- CaCr2Se4 (P2/m), at 300 K: r2SCAN median speed (heat carriers along the worst direction) 1.3 km/s, median lifetime (heat carriers along the worst direction) 7.8 ps
- tetragonal In$_5$AgSe$_8$ (P-42m, no. 111), at T = 300 K: r2SCAN+rVV10 median speed (heat carriers along the worst direction) 1.1 km/s, median lifetime (heat carriers along the worst direction) 40 ps
- MnGeO (Imm2), at 300 K: r2SCAN median speed (heat carriers along the worst direction) 1.9 km/s, median lifetime (heat carriers along the worst direction) 10 ps
- tetragonal Al$_2$CuAgS$_4$ (I-42m, no. 121), at T = 600 K: r2SCAN median speed (heat carriers along the best direction) 2.3 km/s, median lifetime (heat carriers along the best direction) 1.6 ps